Calculated properties

a-TiO2, point defect In_Ti, site-averaged by hybrid DFT (HSE06) (remark: this method missed its lab check; a learned potential made the glass) -> vertical trap level above the valence band edge for q = 0 → -1 2.84 eV, vertical (Franck–Condon) 0 → -1 transition level below the CBM 1.40 eV
a-InGaZnO4, point defect Nb_Zn, site-averaged by hybrid DFT (HSE06) (remark: this method missed its lab check; a learned potential made the glass; only 1 of 6 sites gave a value) -> vertical trap level above the valence band edge for q = +2 → +3 0.94 eV, vertical (Franck–Condon) +2 → +3 transition level below the CBM 1.84 eV